[PBEsol+DMFT] Hf6TiMoC6N2 (space group Imm2): electronic heat capacity coefficient γ = 13.17 mJ/(mol K²)
[PBEsol+DMFT] Nb2Ta2CN3 (space group P3m1): electronic heat capacity coefficient γ = 10.288 mJ/(mol K²)
[PBEsol+DMFT] V3ZrS3Se5 (space group Cm): electronic heat capacity coefficient γ = 53.12 mJ/(mol K²)
[PBEsol+DMFT] Ta3NbFe12 (space group Im-3m): electronic heat capacity coefficient γ = 143.20 mJ/(mol K²)
[PBEsol+DMFT] Y2Co5Sb2 (space group P4/mmm): electronic heat capacity coefficient γ = 79.713 mJ/(mol K²)
[PBEsol+DMFT] WPt2Ni(100) surface (space group I4/mmm), 3.8 Å thin film: electronic heat capacity coefficient γ = 13.404 mJ/(mol K²)
[PBEsol+DMFT] Zr2Fe3Si (space group P6_3/mmc): electronic heat capacity coefficient γ = 96.96 mJ/(mol K²)
[PBEsol+DMFT] Ca3V2O7 (space group I4/mmm), using the Sr3V2O7 cell parameters: electronic heat capacity coefficient γ = 19.00 mJ/(mol K²)
[PBEsol+DMFT] WMnFeAl (space group F-43m): electronic heat capacity coefficient γ = 1.472 mJ/(mol K²)
[PBEsol+DMFT] CoIr5Ni3 (space group P31m): electronic heat capacity coefficient γ = 41.022 mJ/(mol K²)
[PBEsol+DMFT] Sr2CuI6 (space group C2/m): electronic heat capacity coefficient γ = 14.769 mJ/(mol K²)
[PBEsol+DMFT] IrNi6Au (space group P4/mmm), using the IrNi6Cu cell parameters: electronic heat capacity coefficient γ = 47.424 mJ/(mol K²)
[PBEsol+DMFT] La2Ru2GeSi (space group P4mm), 8 GPa: electronic heat capacity coefficient γ = 10.326 mJ/(mol K²)
[PBEsol+DMFT] Heusler HfCo2Ga: electronic heat capacity coefficient γ = 23.424 mJ/(mol K²)
[PBEsol+DMFT] PtPdIn (space group C2/m): electronic heat capacity coefficient γ = 2.214 mJ/(mol K²)
[PBEsol+DMFT] V4Se3S5 (space group Cm): electronic heat capacity coefficient γ = 38.86 mJ/(mol K²)